* vacancy-ordered double perovskite Cs2SnCl6 (Fm-3m): PET-OMAD-S+D3(BJ) (machine-learned potential) cell volume V (Z = 4) 1016 Å³, volume per atom 28.23 Å³
* hexagonal La2CuAs2 (No. 194): r²SCAN cell volume V 245.3 Å³, number of atoms in the cell 10
* tetragonal GdTeSe2O (No. 129): SevenNet-l3i5 (machine-learned potential) unit-cell volume 229.0 Å³, number of formula units Z 2, volume per atom 22.90 Å³
* orthorhombic TiO(SeO3) (No. 19): r2SCAN+rVV10 volume of the unit cell (24 atoms) 309.6 Å³, volume per atom 12.90 Å³
* triclinic Bi4O7 (No. 2): r²SCAN cell volume 343.8 Å³, number of formula units Z 2
* rhombohedral YIn3O6 (No. 146): PET-OMat-S (machine-learned potential) conventional cell volume (hexagonal axes, 30 atoms) 409.9 Å³
* tetragonal CaAl2HfO6 (No. 123): GGA-PBE unit cell volume (Z = 1) 99.92 Å³
* tetragonal NiAlSi (No. 139): r²SCAN unit-cell volume (12 atoms) 166.2 Å³
* tetragonal Rb2CaBr2I2 (No. 139): r²SCAN cell volume 591.9 Å³, number of formula units Z 2
* orthorhombic Ga2SnGeS6 (No. 43): HSE unit cell volume 3973 Å³, number of formula units Z 16
* monoclinic LiCrGe2O6 (No. 15): rigid-ion Morse (force field) cell volume 462.9 Å³, number of formula units Z 4
* La2PdZn (P4/mmm): GGA-PBEsol unit cell volume 97.45 Å³, number of atoms in the cell 4, volume per atom 24.36 Å³
* HfSn3S4Se2Te2 (Cm): rev-vdW-DF2 conventional cell volume 635.9 Å³, number of atoms in the cell 24, volume per atom 26.50 Å³
* C15 Laves phase BaPt2: r²SCAN unit cell volume 510.0 Å³, number of atoms in the cell 24
* trigonal SnGe5Se5Te (No. 156): GGA-PBEsol unit cell volume (12 atoms) 279.0 Å³
* orthorhombic WO2Cl2 (No. 42): r²SCAN cell volume 433.0 Å³, number of atoms in the cell 20